Simulation summary

With DFT-r2SCAN, we obtain for ScSi(010)/Si(001) contact with Se dopant atoms on interfacial Si sites (1.69 x 10^14 cm^-2) (remark: a lone dopant may differ; an idealized interface; this method failed its lab check) a relative solute energy in bulk ScSi (solute in bulk Si taken as zero) of -2.11 eV.

Calculations on NiGe(010)/Ge(001) interface with interstitial Cl (1.55 x 10^14 cm^-2) with DFT-HSE06 (remark: another sort of site lies lower; a nearly equal site gives another shift; a lone dopant may differ; an idealized interface; the same calculation in r2SCAN failed its lab check) yield a relative solute energy in bulk NiGe (solute in bulk Ge taken as zero) of 1.32 eV.